Computed values

formula & symmetry & theory & result \\
\hline
Ru₂NiAl & Fm-3m & PBEsol & cell volume V 201.4 Å³; number of formula units Z 4 \\
Rb₃MoSe₄ & I-43m & MACE-MPA-0 (machine-learned potential) & unit cell volume 587.8 Å³; number of atoms in the cell 16; volume per atom 36.74 Å³ \\
InVO3 & P63mc & r2SCAN+U & volume of the unit cell 118.7 Å³; number of atoms in the cell 10 \\
SrAl₂TiO₆ & P4/mmm & PBE & conventional cell volume (10 atoms) 101.3 Å³; volume per atom 10.13 Å³ \\
HfAgGe & I4/mmm & PBEsol & unit cell volume (12 atoms) 210.7 Å³ \\
ScRhPt₂ & P4/mmm & OFR2 & unit cell volume 60.86 Å³; number of formula units Z 1 \\
YMnSn₂ & Pbam & r2SCAN & unit cell volume (Z = 12) 1112 Å³ \\
ScHf2Sb & I-4 & r2SCAN & cell volume (32 atoms) 726.1 Å³; volume per atom 22.69 Å³ \\
In3Au2AlSb6 & C222 & PBEsol & unit-cell volume (24 atoms) 756.6 Å³ \\
cubic Na₃Sb & Fm-3m & vdW-DF3-opt1 & unit cell volume (16 atoms) 409.3 Å³; volume per atom 25.58 Å³ \\
MgHg2N2 & P-3m1 & PBE & volume of the unit cell (5 atoms) 73.44 Å³; volume per atom 14.69 Å³ \\
Ti₃Zr & Pmm2 & PET-OMAD-S (machine-learned potential) & cell volume 72.67 Å³; number of formula units Z 1 \\
Al₂Te₃ & I4₁md & PET-OMat-S (machine-learned potential) & conventional cell volume (Z = 4) 738.5 Å³ \\
W₂Ti₂S₃Te₅ & P3m1 & optB88-vdW & conventional cell volume 290.6 Å³; number of formula units Z 1; volume per atom 24.21 Å³ \\
CaAg2Ga3 & P6/mmm & PET-OMAD-S (machine-learned potential) & cell volume V 112.4 Å³; number of formula units Z 1 \\
CdHg₂ZnTe₄ & Pm & r2SCAN & unit cell volume 268.7 Å³; number of formula units Z 1 \\